| Formula | Symmetry | Case | Functional | Remark | Result | lab value |
|---|---|---|---|---|---|---|
| P63/mmc vanadium aluminum carbide (0001)/F-43m gallium arsenide (111)B interface | - | - | r2SCAN+rVV10 | - | shortest distance across 2.47 Å; interface dipole -0.44 eV | - |
| RhSn2 | I4/mcm | (001) biaxial strain, ε = -1% | r²SCAN | - | lattice constant a 6.370 Å; lattice constant c 5.759 Å; density 9.672 g/cm³; mean distance to the nearest neighbour 2.787 Å; shortest distance from Rh to its first shell of neighbours 2.787 Å; longest distance from Rh to its first shell of neighbours 2.880 Å | unstrained RhSn2 (C16, I4/mcm): a = 6.4, c = 5.64 Å (above 500 C form); unstrained RhSn2 (CoGe2 type): density = 9.39 g/cm³ (low-temperature form) |
| KNaEuNbO5 | P4/nmm | - | r²SCAN | - | net magnetic moment 0.67 μB per atom | - |
| Cd2MgS3 | Cmc21 | - | r2SCAN+D3(BJ) | - | lowest optical phonon at the zone centre (negative if imaginary) 47.20 cm⁻¹; mean electronic relative permittivity 4.747; long-wavelength refractive index (mean over directions) 2.179 | - |
| Nb3CrMn2 | P4/mmm | - | r2SCAN + spin-orbit coupling | - | spin magnetisation 0.10 T | - |
| AlSbTeZn | R3m | p-type conduction | r2SCAN + spin-orbit coupling | - | Seebeck coefficient at 300 K (doping 1e+18 per cm³) 397 μV/K; Seebeck coefficient at 300 K (doping 1e+19 per cm³) 220 μV/K; Seebeck coefficient at 300 K (doping 1e+20 per cm³) 92 μV/K; Seebeck coefficient at 300 K (doping 1e+21 per cm³) 29 μV/K | - |
| CGe2Mo2Y2 (100) | C2/m | film thickness 13.7 Å | DFT-LDA | - | density of states within about 0.2 eV of the Fermi level 0.503 states/eV per atom | - |
| MgBeO2 | Pna21 | - | r²SCAN | - | elastic constant (C11) 250 GPa; elastic constant (C12) 134 GPa; elastic constant (C13) 103 GPa; elastic constant (C22) 270 GPa; elastic constant (C23) 127 GPa; elastic constant (C33) 258 GPa | - |
| Co2Pd | I4/mmm | - | r²SCAN | - | net magnetic moment 1.40 μB per atom | - |
| TbHg | Pm-3m | - | r²SCAN | - | unscreened plasma energy of free electrons 4.61 eV; lowest plasmon 7.31 eV; sunlight absorbed by an opaque piece 46 %; daylight through a 10 nm film 27 %; mean interband ε2 from 800 to 2500 nm 18 | - |
| F5O7V4 | P1 | - | r2SCAN+U shifted to the HSE06 gap | - | calculated onset above band gap 0.00 eV; onset of direct absorption at 10 per μm 2.74 eV; direct absorption at 589 nm 0.00 per μm; efficiency of an ideal solar cell 0.5 μm thick by direct absorption 8.7 % | - |
| AuCo4Cu5Hf6 | Amm2 | pressure: 4 GPa | OFR2 | - | density of states within about 0.4 eV of the Fermi level 0.703 states/eV per atom | - |
| HfZrO4 | Pc | Y on Hf's site next to Y on Zr's site, an ordered alloy | r²SCAN | the host may rearrange around Y_Hf–Y_Zr(+2); the host may rearrange around Y_Hf(+1); the host may rearrange around Y_Zr(+1) | binding energy (positive if they attract) (Y_Hf(+1) + Y_Zr(+1) → Y_Hf–Y_Zr(+2)) 0.11 eV | - |
| Sb3Se4 | C2/m | - | PET-MAD-S 1.6 (machine-learned potential) | doubtful: it includes the strain energy of another functional's geometry | formation energy -0.14 eV per atom | - |
| AuIrSe2 | R-3m | holes | HSE06 + spin-orbit coupling | - | Seebeck coefficient at 600 K (doping 1e+18 per cm³) 676 μV/K; Seebeck coefficient at 600 K (doping 1e+19 per cm³) 477 μV/K; Seebeck coefficient at 600 K (doping 1e+20 per cm³) 279 μV/K; Seebeck coefficient at 600 K (doping 1e+21 per cm³) 93 μV/K | - |
| 4H-CSi | - | complex formed by a native C interstitial and H at an interstitial site | r²SCAN | - | binding energy (positive if they attract) (C_i(0) + H_i(+1) → C_i–H_i(+1)) 2.51 eV; binding energy (positive if they attract) (C_i(+1) + H_i(-1) → C_i–H_i(0)) 3.08 eV; binding energy (positive if they attract) (C_i(0) + H_i(-1) → C_i–H_i(-1)) 1.93 eV | - |
| CGeMn2Sc2Si | Cm | - | r²SCAN | - | electrons per atom (filled shells, Sc 3d) 1.9; band centre from the Fermi level (filled shells, Sc 3d) -2.54 eV; electrons per atom (filled shells, Mn 3d) 5.8; band centre from the Fermi level (filled shells, Mn 3d) -2.82 eV; electrons per atom (filled shells, Ge 4s) 1.4; band centre from the Fermi level (filled shells, Ge 4s) -9.52 eV | - |
| CaPbTe2 | R-3m | temperature: 300 | Boltzmann equation in r2SCAN | - | mean lattice thermal conductivity at 300 K by the Boltzmann equation in r2SCAN 1.38 W/(m K); lattice thermal conductivity in r2SCAN at 300 K in the worst direction 1.37 W/(m K); ratio of the lattice thermal conductivity in r2SCAN at 300 K in the best direction to that in the worst 1.03; mean width of the phonons, as a share of their frequency, in r2SCAN at 300 K 3.3 %; share of the lattice thermal conductivity that is tunnelling between modes at 300 K by the Boltzmann equation in r2SCAN 7.06 % | - |
| Sc2RhGa8 | P4/mmm | - | r²SCAN | - | colour CIELAB (L*) 83; colour CIELAB (a*) 0.00; colour CIELAB (b*) 0.00; colour CIELAB (C*) 0.00 | - |
| In15La15O48RhTl | P1 | - | HSE | - | volume 13.8 Å³ per atom | - |
| Sr6Bi2O11 | P1 | - | HSE | - | electronic permittivity 3.63; refractive index 1.90; birefringence 0.033; reflectance below the gap 0.097; electronic polarisability 34.5 Å³ per formula unit | - |
| CaNiRhSi2 | I-4m2 | -1.2% [110] uniaxial strain | HSE | - | lowest optical phonon at the zone centre (negative if imaginary) 174.1 cm⁻¹ | - |
| CuAu-ordered AlAs2In | - | substitutional Mg on the In site | r2SCAN+rVV10 with HSE06 band edges | - | transition level above valence band (0/-1) 0.04 eV; transition level below conduction band (0/-1) 1.49 eV | - |
| I6SSn4 | C2/m | - | r2SCAN+rVV10 | - | electron mass within layers 0.40 m_e; electron density of states mass 0.62 m_e; effective density of conduction states at 300 K 1.2e+19 per cm³; distance to the next conduction band 0.50 eV; hole mass 0.92 m_e; hole mass within layers 0.85 m_e | - |